DFT results

r²SCAN+rVV10 run on Sr2BiGaSe5 (Cmc21) finished: Ga quadrupolar coupling constant CQ (absolute value) = 15.7 MHz, highest Ga NQR frequency = 7.93 MHz
r2SCAN meta-GGA run on CsMg2P3O10 (Pbcn) finished: Mg quadrupolar coupling constant CQ (absolute value) = 5.23 MHz, highest Mg NQR frequency = 1.55 MHz
r²SCAN+rVV10 run on Rb₆H₂I₃Br (C2/m, monoclinic) finished: Br quadrupolar coupling constant CQ (absolute value) = 23.9 MHz, highest Br NQR frequency = 12.0 MHz
r2SCAN meta-GGA run on RbAg2VO4 (I-42m) finished: O quadrupolar coupling constant CQ (absolute value) = 2.16 MHz, highest O NQR frequency = 0.617 MHz
r2SCAN meta-GGA run on In₂AgMgSr (Imm2, orthorhombic) finished: Mg quadrupolar coupling constant CQ (absolute value) = 1.70 MHz, highest Mg NQR frequency = 0.490 MHz, zz component of the Ag electric-field-gradient tensor in its principal axis system = 5.53 ×10²¹ V/m², asymmetry parameter of the electric field gradient at Ag = 0.38
r²SCAN+rVV10 run on Nb3SIBr6 (P3m1) finished: S quadrupolar coupling constant CQ (absolute value) = 3.72 MHz, highest S NQR frequency = 1.86 MHz, zz component of the I electric-field-gradient tensor in its principal axis system = -7.97 ×10²¹ V/m², asymmetry parameter of the electric field gradient at I = 0.00, I quadrupolar coupling constant CQ (absolute value) = 133 MHz, highest I NQR frequency = 39.8 MHz
r²SCAN+rVV10 run on ZrTlNaCl₆ (P3̄1c, trigonal) finished: Cl quadrupolar coupling constant CQ (absolute value) = 12.0 MHz, highest Cl NQR frequency = 6.06 MHz
r²SCAN+rVV10 run on Nb₂TaGa₂S₆ (R32, rhombohedral) finished: Ta quadrupolar coupling constant CQ (absolute value) = 901 MHz, highest Ta NQR frequency = 193 MHz, zz component of the Nb electric-field-gradient tensor in its principal axis system = -2.15 ×10²¹ V/m², asymmetry parameter of the electric field gradient at Nb = 0.00, Nb quadrupolar coupling constant CQ (absolute value) = 16.6 MHz, highest Nb NQR frequency = 2.77 MHz
r2SCAN meta-GGA run on AlTi₆Ge (P6̄m2, hexagonal) finished: Ge quadrupolar coupling constant CQ (absolute value) = 9.58 MHz, highest Ge NQR frequency = 1.60 MHz
r2SCAN meta-GGA run on Ir₃MgLa₂Si₄ (P4̄m2, tetragonal) finished: Mg quadrupolar coupling constant CQ (absolute value) = 2.30 MHz, highest Mg NQR frequency = 0.691 MHz
r2SCAN meta-GGA run on Sc2TiCo5Si2 (P4/mbm) finished: Ti quadrupolar coupling constant CQ (absolute value) = 12.0 MHz, highest Ti NQR frequency = 2.58 MHz, zz component of the Si electric-field-gradient tensor in its principal axis system = 0.70 ×10²¹ V/m², asymmetry parameter of the electric field gradient at Si = 0.40
r2SCAN meta-GGA run on Ca2LaAlO (P4/mmm) finished: La quadrupolar coupling constant CQ (absolute value) = 18.8 MHz, highest La NQR frequency = 4.02 MHz, zz component of the Al electric-field-gradient tensor in its principal axis system = 0.45 ×10²¹ V/m², asymmetry parameter of the electric field gradient at Al = 0.00, Al quadrupolar coupling constant CQ (absolute value) = 1.60 MHz, highest Al NQR frequency = 0.480 MHz
r2SCAN meta-GGA run on O3-NaScO2 (R-3m) finished: Sc quadrupolar coupling constant CQ (absolute value) = 13.2 MHz, highest Sc NQR frequency = 2.83 MHz, zz component of the O electric-field-gradient tensor in its principal axis system = 0.182 ×10²¹ V/m², asymmetry parameter of the electric field gradient at O = 0.00, O quadrupolar coupling constant CQ (absolute value) = 0.112 MHz, highest O NQR frequency = 0.034 MHz
r²SCAN+rVV10 run on OsKH₂Br₈ (P1̄, triclinic) finished: H quadrupolar coupling constant CQ (absolute value) = 0.104 MHz, highest H NQR frequency = 0.079 MHz
r2SCAN meta-GGA run on AlLi₂NaH₆ (R3, rhombohedral) finished: Al quadrupolar coupling constant CQ (absolute value) = 0.033 MHz, highest Al NQR frequency = 0.010 MHz
r2SCAN meta-GGA run on LiCa3SbO6 (R-3c) finished: Ca quadrupolar coupling constant CQ (absolute value) = 1.33 MHz, highest Ca NQR frequency = 0.269 MHz, zz component of the Sb electric-field-gradient tensor in its principal axis system = -0.135 ×10²¹ V/m², asymmetry parameter of the electric field gradient at Sb = 0.00, Sb quadrupolar coupling constant CQ (absolute value) = 1.78 MHz, highest Sb NQR frequency = 0.533 MHz
r²SCAN+U+rVV10 run on CrPbTl₂Cl₆ (P1̄, triclinic) finished: Cr quadrupolar coupling constant CQ (absolute value) = 25.1 MHz, highest Cr NQR frequency = 12.6 MHz
r2SCAN meta-GGA run on Ga₃VTi₄ (I4/mcm, tetragonal) finished: V quadrupolar coupling constant CQ (absolute value) = 4.66 MHz, highest V NQR frequency = 0.998 MHz
r²SCAN+rVV10 run on PtLaSb (P6₃mc, hexagonal) finished: Sb quadrupolar coupling constant CQ (absolute value) = 150 MHz, highest Sb NQR frequency = 45.1 MHz
r2SCAN meta-GGA run on HfCdTlF₇ (Cmcm, orthorhombic) finished: Hf quadrupolar coupling constant CQ (absolute value) = 408 MHz, highest Hf NQR frequency = 87.2 MHz
r2SCAN meta-GGA run on Ba2Au4ZnSn3 (P-4m2) finished: Zn quadrupolar coupling constant CQ (absolute value) = 12.4 MHz, highest Zn NQR frequency = 3.73 MHz
r2SCAN meta-GGA run on BaAu2InGe (P4/nmm) finished: In quadrupolar coupling constant CQ (absolute value) = 48.4 MHz, highest In NQR frequency = 8.07 MHz, zz component of the Ge electric-field-gradient tensor in its principal axis system = 1.89 ×10²¹ V/m², asymmetry parameter of the electric field gradient at Ge = 0.00, Ge quadrupolar coupling constant CQ (absolute value) = 8.96 MHz, highest Ge NQR frequency = 1.49 MHz
r2SCAN meta-GGA run on GaTi₆Sb (Pm3̄, cubic) finished: Ga quadrupolar coupling constant CQ (absolute value) = 0.862 MHz, highest Ga NQR frequency = 0.432 MHz, zz component of the Sb electric-field-gradient tensor in its principal axis system = -0.32 ×10²¹ V/m², asymmetry parameter of the electric field gradient at Sb = 0.03, Sb quadrupolar coupling constant CQ (absolute value) = 4.15 MHz, highest Sb NQR frequency = 1.24 MHz
r2SCAN meta-GGA run on Zn₁₀Cu₂Zr (Fmmm, orthorhombic) finished: Cu quadrupolar coupling constant CQ (absolute value) = 8.45 MHz, highest Cu NQR frequency = 4.69 MHz
r²SCAN+rVV10 run on Ti₃AsTe₃ (P6₃/m, hexagonal) finished: As quadrupolar coupling constant CQ (absolute value) = 7.70 MHz, highest As NQR frequency = 3.99 MHz, zz component of the Te electric-field-gradient tensor in its principal axis system = 7.41 ×10²¹ V/m², asymmetry parameter of the electric field gradient at Te = 0.74
r2SCAN meta-GGA run on Rh₃Ni₂La (P6/mmm, hexagonal) finished: Ni quadrupolar coupling constant CQ (absolute value) = 4.78 MHz, highest Ni NQR frequency = 2.39 MHz, zz component of the Rh electric-field-gradient tensor in its principal axis system = -3.86 ×10²¹ V/m², asymmetry parameter of the electric field gradient at Rh = 0.21
r2SCAN meta-GGA run on ZnPd₃Ni (C2/c, monoclinic) finished: Zn quadrupolar coupling constant CQ (absolute value) = 5.09 MHz, highest Zn NQR frequency = 1.50 MHz
r²SCAN+rVV10 run on Hf₂BCl₂ (R3̄m, rhombohedral) finished: B quadrupolar coupling constant CQ (absolute value) = 0.077 MHz, highest B NQR frequency = 0.038 MHz, zz component of the Cl electric-field-gradient tensor in its principal axis system = 0.81 ×10²¹ V/m², asymmetry parameter of the electric field gradient at Cl = 0.00, Cl quadrupolar coupling constant CQ (absolute value) = 1.60 MHz, highest Cl NQR frequency = 0.798 MHz
r2SCAN meta-GGA run on Ir₆CaGe₃Si (P6̄m2, hexagonal) finished: Ge quadrupolar coupling constant CQ (absolute value) = 33.3 MHz, highest Ge NQR frequency = 5.13 MHz, asymmetry parameter of the electric field gradient at Si = 0.00
r2SCAN meta-GGA run on CrTi₂B₂ (P4/mbm, tetragonal) finished: Cr quadrupolar coupling constant CQ (absolute value) = 15.9 MHz, highest Cr NQR frequency = 7.97 MHz, zz component of the B electric-field-gradient tensor in its principal axis system = 0.25 ×10²¹ V/m², asymmetry parameter of the electric field gradient at B = 0.33, B quadrupolar coupling constant CQ (absolute value) = 0.250 MHz, highest B NQR frequency = 0.127 MHz
r²SCAN+rVV10 run on NaSrAs (P-62m) finished: Sr quadrupolar coupling constant CQ (absolute value) = 41.8 MHz, highest Sr NQR frequency = 6.97 MHz
r2SCAN meta-GGA run on Al₃Mo₄Sc₂C₃ (Cmcm, orthorhombic) finished: Mo quadrupolar coupling constant CQ (absolute value) = 1.23 MHz, highest Mo NQR frequency = 0.332 MHz